First-principles data

1. TiHf₂Mg (space group P4/mmm): LAK mean density of states in a window of roughly ±0.2 eV centred on EF 0.959 states/eV per atom, average Fermi velocity 2.370 10⁵ m/s